Computed values

Crystal & Space group & Theory & Binding energy of chains [meV/Å] & Binding energy of chains without the dispersion term [meV/Å] \\
\hline
orthorhombic ScSbTe$_{3}$ & Pnma, No. 62 & r2SCAN+D4 & 400 & 225 \\